First-principles data

According to SOGGA, AsIn4NPSb [Cm] (uniaxial strain ∥ [010]: +1.5%) has a lowest Γ-point phonon frequency excluding acoustic modes (imaginary reported as negative) of 34.58 cm-1.